DFT results

## Cu₂HfY (No. 123)
SevenNet-0 (machine-learned potential) results
volume of the unit cell: 75.23 Å³
number of formula units Z: 1
volume per atom: 18.81 Å³

## SnTi₂Zr₂Sb (No. 107)
r2SCAN+SOC results
volume of the unit cell (12 atoms): 248.8 Å³
volume per atom: 20.74 Å³

## Cu₃SeF₂ (No. 71)
SevenNet-0 (machine-learned potential) results
remark: doubtful: it relaxed to a cell whose proportions differ from the given one's by over 8%
volume of the unit cell: 164.9 Å³
number of atoms in the cell: 12

## Bi₄Hg₃Sb₂ (No. 2)
r2SCAN+rVV10 results
volume of the unit cell (18 atoms): 552.1 Å³

## VTaSr₃O₈ (No. 160)
r2SCAN meta-GGA results
volume of the unit cell (hexagonal axes): 582.1 Å³
number of formula units Z: 3

## Zn₃TeSe₂ (No. 156)
r2SCAN+rVV10 results
volume of the unit cell: 145.7 Å³
number of formula units Z: 1

## Sn₂LaCsO₆ (No. 121)
MACE-MPA-0 (machine-learned potential) results
volume of the unit cell: 288.3 Å³
number of atoms in the cell: 20
volume per atom: 14.41 Å³

## yttrium hafnate (No. 8)
r2SCAN meta-GGA results
volume of the unit cell (44 atoms): 557.9 Å³